crystal	space group	functional	result
PbGe(PO4)2	C2/c	DFT-r2SCAN	S_vib(50 K) 22 J/(mol K); S_vib(100 K) 61 J/(mol K); S_vib(200 K) 140 J/(mol K); S_vib(298 K) 210 J/(mol K); S_vib(600 K) 370 J/(mol K); S_vib(1000 K) 509 J/(mol K)
VZn	P4/mmm	DFT-r2SCAN	formation energy relative to the convex hull 0.0 meV atom⁻¹; cohesion energy 3.22 eV/atom; electronic DOS g(EF) 0.49 per eV per atom; unenhanced Sommerfeld coefficient γ 2.32 mJ/(mol K²); mass per unit volume 6.99 g cm⁻³